Computed values

Crystal; Space group; Method; Cell volume (Z = 1) [Å³]
tetragonal AgGa2Ge (silver gallium germanide); P4/mmm, no. 123; PBEsol; 70.54